Task: estimate the DFT (PBE) result for CePdIn (P-62m).
Answer: unit cell volume (9 atoms) 209.4 Å³